Simulation summary

orthorhombic SrB$_5$O$_7$F$_3$ (Cmc2$_1$) was studied in r²SCAN, where its electron Frohlich coupling equals 2.59, its electron polaron binding equals 206 meV, its electron polaron mass equals 1.0 m_e, its hole Frohlich coupling equals 7.09 and its mean longitudinal polar phonon equals 76 meV.

A H interstitial defect in orthorhombic Cu$_2$MgSiSe$_2$S$_2$ (Fmm2) (defect formation energy minimized over growth conditions) was studied in r²SCAN with HSE06 band edges, where its formation energy with Fermi level in mid gap equals 1.75 eV.

tetragonal YTaCo (P4/nmm) was studied in r²SCAN, where its volume equals 19.8 Å³ per atom.

Nd4S3Br6 (C2/c) was studied in r²SCAN and r²SCAN+rVV10, where its electronic permittivity equals 5.00, its ionic permittivity equals 12.0, its refractive index equals 2.24, its birefringence equals 0.103, its reflectance below the gap equals 0.146 and its electronic polarisability equals 49.0 Å³ per formula unit.